amorphous aluminum hafnium oxynitride (Al₀.₆₂Hf₀.₃₈O₁.₂₅N₀.₂₉₃); r²SCAN+rVV10 (remark: a learned potential made the glass); dielectric constant (electronic part) 3.86; static dielectric constant ε0 13.5
Al4 Si1 (I4/m); DFT (r2SCAN); unscreened Drude plasma frequency ħω_p 11.48 eV; −ε1/ε2 at 633 nm 1.5; solar-weighted absorptance of an optically thick sample 10 %; VLT (10 nm film) 7 %; hyperbolic window width 0.00 eV; mean interband ε″ (800–2500 nm) 79
MgTiRuRh (F-43m); DFT (r2SCAN); CIELAB lightness L* 76; CIELAB a* (+ red, − green) -3; CIE 1976 b* coordinate -3; CIELAB chroma C* 4
Fe1 Rh1 V6 (Cmmm); DFT (r2SCAN); CIELAB lightness L* 83; CIELAB a* (+ red, − green) 1; CIE 1976 b* coordinate 6; CIELAB chroma C* 6